When F12MnSb2 [No. 2] is calculated with r²SCAN+U+rVV10, the largest spin moment within a sphere is 4.28 μB. We ran r²SCAN+rVV10 on InGaSe2 [P-6m2] and found that its shear modulus is 17 GPa and its Young's modulus is 43 GPa. We ran r²SCAN+rVV10 on Br4CsInPb [No. 107] and found that its energy above hull is 106 meV/atom, its cohesive energy is 2.95 eV/atom, its density is 4.40 g/cm³ and its formation energy with spin-orbit coupling is -1.134 eV/atom. We ran r2SCAN on Al2Si3Sr3 [No. 63] and found that its plasma frequency is 2.58 eV, its rms Fermi velocity is 3.94 ×10⁵ m/s, its resistivity times mean free path is 30.7 ×10⁻¹⁶ Ω m², its lowest plasma frequency is 1.90 eV, its highest plasma frequency is 3.26 eV and its resistivity times mean free path along best axis is 20.4 ×10⁻¹⁶ Ω m². We ran r2SCAN on CrNiSi [No. 63] and found that its volume is 11.9 Å³/atom. We ran r2SCAN on α-LiFeO2-type InLiO2 and found that its net magnetic moment is 0.00 μB/atom. When BaMn3O14P4 [No. 14] is calculated with r²SCAN+U, the rms displacement along one axis at 298 K (Ba) is 0.095 Å, the rms displacement along one axis at 298 K (Mn) is 0.085 Å, the rms displacement along one axis at 298 K (P) is 0.073 Å and the rms displacement along one axis at 298 K (O) is 0.096 Å. We ran r2SCAN on CaHf2TeO8 [Cmmm] and found that its electron Frohlich coupling is 2.49, its electron polaron binding is 185 meV, its electron polaron mass is 1.4 m_e, its hole Frohlich coupling is 4.06, its hole polaron binding is 308 meV and its hole polaron mass is 6.0 m_e.